First-principles data

RbLaGeSe4 in P2_1 was studied in r²SCAN+rVV10 shifted to the HSE06 gap, where its long-wavelength refractive index equals 2.36, its clamped-ion dielectric permittivity ε(∞) equals 5.56, its optical constant n at 589 nm equals 2.52, its long-wavelength birefringence equals 0.109, its Δn(589 nm) equals 0.159 and its photon energy at which the direct absorption coefficient reaches 1 μm⁻¹ equals 2.76 eV.
Within r2SCAN, the Mg-Cu compound Mg3Cu5 in Cmmm is found to have a shortest Mg–Cu bond length of 2.57 Å and a closest Cu–Cu contact distance of 2.65 Å.
Within r2SCAN, LaFe3O6 (lanthanum iron oxide) in C2 is found to have a magnetization allowing for noncollinear spins of 0.00 T and a ΔE = E(FM) − E(lowest order, noncollinear included) of 274 meV per magnetic atom.
Within r²SCAN+rVV10, RbKThCl6 in P-31c is found to have an occupied Th 5f band centre relative to the VBM of -0.60 eV, a per-atom electron population of the occupied Cl(3p) states of 5.5 and an occupied Cl 3p band centre relative to the VBM of -0.82 eV.
the Co-Sn compound Co2Sn13 in P-1 was studied in r²SCAN+rVV10, where its volumetric mass density equals 7.24 g/cc, its formation energy ΔEcp relative to the most competing phases equals 88 meV per atom, its cohesive energy per atom equals 3.58 eV/atom and its N(EF) equals 0.35 per eV per atom.
Within r²SCAN with spin–orbit coupling, Ag4TiSe4 in I-42m (remark: The undoped crystal's own electrons and holes change the coefficient by 10 μV/K or more up to 10¹⁸ per cm³ at 900 K, and the second set's often at heavier doping and lower temperature too. Those values hang on the gap, and on giving electrons and holes the same relaxation time. r2SCAN usually makes a gap too narrow) is found to have a relaxation-time-normalized electrical conductivity of the undoped crystal parallel to the a axis at 600 K of 4.7e-05 ×10¹⁸ per Ω m s, a relaxation-time-normalized electrical conductivity of the undoped crystal parallel to the a axis at 900 K of 0.0051 ×10¹⁸ per Ω m s, an intrinsic σ/τ along c at 600 K of 8.2e-06 ×10¹⁸ per Ω m s and an intrinsic σ/τ along c at 900 K of 0.0012 ×10¹⁸ per Ω m s.
A 2D sheet of ordered SnPtS0.5Se3.5 in Cm (layer number N = 1) was studied in r2SCAN (remark: doubtful), where its valence band maximum below the vacuum level equals 5.87 eV.
Within r2SCAN, Hf3V8Mo in P3m1 is found to have a perceptual lightness L* of 83, a CIELAB a* of 0.00, a yellowness (b*) of 1 and a C* of 1.
Within BEEF-vdW, ZrTiCuAu3 in Imm2 is found to have a net spin moment of 0.14 Bohr magnetons per atom.
Within r2SCAN, Na2TlAlO4 (sodium thallium aluminum oxide) in I-4 is found to have a me* of 0.45 m_0.
Ca3Ga2P4 (calcium gallium phosphide) in C2/c was studied in r2SCAN, where its centroid of the Ca-projected phonon DOS equals 164 1/cm, its centroid of the Ga-projected phonon DOS equals 168 1/cm and its centroid of the P-projected phonon DOS equals 253 1/cm.
Within rVV10, chromium(III) sulfate in R-3 is found to have a computed direct band gap of 2.01 eV.